Calculated properties

CdSn4S2Te3 (I4/mmm) by HSE -> volume of the unit cell (Z = 2) 576.5 Å³
MgMnO3 (R-3) by r²SCAN -> volume of the unit cell (hexagonal axes) 288.6 Å³, number of formula units Z 6
NaNCO (R3m, #160) by PET-MAD-S 1.6 (machine-learned potential) -> volume of the unit cell (hexagonal axes) 167.4 Å³, number of formula units Z 3, volume per atom 13.95 Å³
SrCs2GeCl6 (Fm-3m, #225) by r2SCAN+rVV10 -> volume of the unit cell 1288 Å³, number of atoms in the cell 40
Sn2Co2Au (Pmma, #51) by PET-OMat-S (machine-learned potential) -> volume of the unit cell (10 atoms) 168.0 Å³
CrWNb2N4 (Pmm2, #25) by PET-OMat-S (machine-learned potential) -> volume of the unit cell (Z = 1) 81.74 Å³, volume per atom 10.22 Å³
Cs2Tl4SbF9 (P1) by r2SCAN+rVV10 -> volume of the unit cell 333.1 Å³, number of atoms in the cell 16
PtNiOCl2 (C2/c, #15) by GGA-PBEsol -> volume of the unit cell 361.0 Å³, number of atoms in the cell 20, volume per atom 18.05 Å³
HfNbN2 (P-6m2) by PET-OMAD-S (machine-learned potential) -> volume of the unit cell 43.54 Å³, number of atoms in the cell 4
Mo2NbTa (P4/mmm, #123) by rSCAN -> volume of the unit cell 66.51 Å³, number of formula units Z 1, volume per atom 16.63 Å³
InPd3Ca2 (R-3m, #166) by r²SCAN -> volume of the unit cell (hexagonal axes, Z = 3) 364.6 Å³
V2AlSe4 (Fd-3m, #227) by r²SCAN -> volume of the unit cell (56 atoms) 1194 Å³, volume per atom 21.32 Å³
AlInCdTe4 (I-4, #82) by r2SCAN+rVV10 -> volume of the unit cell (14 atoms) 469.0 Å³, volume per atom 33.50 Å³
orthorhombic lanthanum tantalate by HSE -> volume of the unit cell (24 atoms) 328.6 Å³
LuTiNbAl (Pmm2) by GGA-PBE -> volume of the unit cell 78.89 Å³, number of atoms in the cell 4
Ga3InO6 (Cm, #8) by CHGNet 0.3.0 (machine-learned potential) -> volume of the unit cell (20 atoms) 236.5 Å³
SrSn2 (Fd-3m) by GGA-PBE -> volume of the unit cell 4523 Å³, number of atoms in the cell 48
TaS3 (Cmcm) by r2SCAN+D3(BJ) -> volume of the unit cell (Z = 4) 291.0 Å³
MoTi2As5 (C2/m, #12) by r2SCAN+rVV10 -> volume of the unit cell 1625 Å³, number of formula units Z 12
Cd3Hg2MgS3Te3 (P31m, #157) by HSE -> volume of the unit cell (12 atoms) 358.5 Å³, volume per atom 29.87 Å³
antimony sulfobromide (C2/m, #12) by r2SCAN+D3(BJ) -> volume of the unit cell 326.1 Å³, number of formula units Z 4, volume per atom 27.17 Å³
TiSi (Cmmm) by GGA-PBEsol -> volume of the unit cell 56.52 Å³, number of formula units Z 2
RhNiAl2 (Pmma) by GGA-PBEsol -> volume of the unit cell 100.1 Å³, number of atoms in the cell 8
Pd2Cu (I4/mmm) by PET-OMat-S (machine-learned potential) -> volume of the unit cell 85.07 Å³, number of formula units Z 2, volume per atom 14.18 Å³